Calculated properties

Compound	Symmetry	Method	Atomic volume [A^3/atom]
BaAg2Te2	I4/mmm	LDA	26.8